DFT results

tetragonal CsN3(112) with a ferroelectric orthorhombic HfO2(110) overlayer / r²SCAN+rVV10 with HSE06 band edges / valence band offset ΔE_v (positive if lower in CsN3): -0.05 eV / conduction band offset ΔE_c (positive if lower in CsN3): 0.58 eV
orthorhombic ZnSiN2(010)/orthorhombic Sr2Si(100) stack / r²SCAN+rVV10 / work of separation per unit area: 1.79 J/m² / minimum distance across the interface d_min: 2.18 angstrom / potential step due to the interface dipole: 2.63 eV
Hf5Nb (P-62m) / r²SCAN / calculated band gap including spin-orbit coupling: 0.00 eV
BaSiO3 (R-3m) / r²SCAN / conduction-band effective mass parallel to the ab plane: 0.37 m₀ / conduction-band effective mass along c: 0.71 m₀
chalcopyrite AuInTe2 / N12 / volume per atom: 33.0 Å3/atom
hexagonal Zr5Ge3(11-22) slab (P63/mcm, No. 193) / r²SCAN / work function: 3.67 eV
monoclinic GdY15O24 (C2, No. 5) / r²SCAN / specific heat capacity at constant volume c_V (T = 298 K): 0.430 J/(g K)
triclinic LiMn2O3 (P-1, No. 2), double counting: fixed, bands: pbesol, kelvin: 600 / PBEsol+DMFT at 600 K with a fixed double counting / relative DMFT spectral weight of the magnetic ions at the poorer gap edge (taken as 0 for no gap or a gap set by a wide band): 19 %